Computed values

Task: estimate the r2SCAN meta-GGA result for Sr2MnRhSi2 [P-4m2].
Answer: cell volume V (6 atoms) 147.8 Å³ and volume per atom 24.63 Å³

Q: What does r2SCAN meta-GGA give for orthorhombic InSmO₃?
A: The unit cell volume is 267.6 Å³ and the number of atoms in the cell is 20.

Q: What does DFT (PBEsol) give for Nb4Pd7Pt5 [Cm]?
A: The unit cell volume is 483.6 Å³ and the number of atoms in the cell is 32.

Q: What does r²SCAN+D4 give for CdF₂·2H₂O [C2/m]?
A: The unit-cell volume is 174.8 Å³, the number of atoms in the cell is 18 and the volume per atom is 9.710 Å³.

Q: What does HSE06 hybrid DFT give for MnTiF6 [Fm-3m]?
A: The unit cell volume (32 atoms) is 503.1 Å³.

Task: estimate the r2SCAN meta-GGA result for ThIrSb [Pnma].
Answer: volume of the unit cell 274.3 Å³ and number of atoms in the cell 12

Q: What does r2SCAN meta-GGA give for SnCu₂MgSe₄ [Pmn2₁]?
A: The unit cell volume (Z = 2) is 384.6 Å³.

Task: estimate the DFT (PBEsol) result for Cs4RhAuC4 [P-3m1].
Answer: cell volume 285.3 Å³, number of formula units Z 1 and volume per atom 28.53 Å³

Task: estimate the r2SCAN meta-GGA result for Sr4Ta3VO12 [R-3].
Answer: cell volume V (hexagonal axes) 772.8 Å³ and number of formula units Z 3

Q: What does r²SCAN+SOC give for AlAg₃Sr₂ [Cm]?
A: The unit cell volume is 304.2 Å³ and the number of atoms in the cell is 12.

Task: estimate the r2SCAN meta-GGA result for Cu₈CaP₄ [I4/m].
Answer: unit cell volume 378.6 Å³ and number of formula units Z 2

Q: What does PET-OMat-S (machine-learned potential) give for GaIrS [Pmn2₁]?
A: The unit cell volume (Z = 2) is 99.98 Å³.

Task: estimate the DFT-LDA result for half-Heusler ScPdSb [F-43m].
Answer: unit cell volume 241.7 Å³ and number of atoms in the cell 12

Q: What does r2SCAN meta-GGA give for Mo5FeRh6 [Immm]?
A: The unit-cell volume is 342.5 Å³, the number of formula units Z is 2 and the volume per atom is 14.27 Å³.

Q: What does BLYP give for delafossite CuAlO2 [R-3m]?
A: The cell volume V (hexagonal axes) is 127.7 Å³, the number of formula units Z is 3 and the volume per atom is 10.64 Å³.

Q: What does r2SCAN meta-GGA give for MoTl₂O₄ [C2]?
A: The conventional cell volume (Z = 4) is 546.3 Å³.